First-principles data

formula  symmetry  method  remark  result
ZrTi₂Bi  #131  r²SCAN  -  cell volume V 163.0 Å³; number of formula units Z 2
MnPtCoNi5  Pmmm  SevenNet-0 (machine-learned potential)  -  cell volume V 93.30 Å³; number of atoms in the cell 8
Bi-I  -  r2SCAN-L  -  cell volume V (hexagonal axes) 225.4 Å³; number of atoms in the cell 6
CuPtWO₆  #7  r²SCAN  -  cell volume V (18 atoms) 195.8 Å³; volume per atom 10.88 Å³
NiCu₅  #12  EAM (force field)  -  cell volume V (12 atoms) 140.2 Å³
K2MnFeC6N6  Fm-3m  r²SCAN  -  cell volume V 1140 Å³; number of atoms in the cell 64
ZrTiAs  #62  r2SCAN+rVV10  -  cell volume V 211.2 Å³; number of atoms in the cell 12
MoPdSi  Pnma  MACE-MPA-0 (machine-learned potential)  doubtful: it relaxed to a cell whose proportions differ from the given one's by over 8%  cell volume V (Z = 4) 166.6 Å³
L21 AuCuZn₂  -  GGA-PBE  -  cell volume V 234.1 Å³; number of atoms in the cell 16
HgZn₄Te₅  #119  r²SCAN  -  cell volume V 597.2 Å³; number of formula units Z 2
wurtzite ZnTe  -  r2SCAN+rVV10  -  cell volume V 112.5 Å³; number of formula units Z 2; volume per atom 28.12 Å³
PdAuGaSb  P3m1  r²SCAN  -  cell volume V 79.33 Å³; number of formula units Z 1